HgCdTe2 (Cm) | r²SCAN+rVV10 | highest phonon frequency 157 cm-1 | highest longitudinal phonon frequency at gamma 157 cm-1 | mean phonon frequency 92 cm-1 | Debye temperature of the mean phonon frequency 176 K | widest phonon gap 12 cm-1 | zero point energy 17.1 meV/atom
PdSe4Th2 (Fdd2, no. 43) | r²SCAN+rVV10 | volume 25.4 Å³ per atom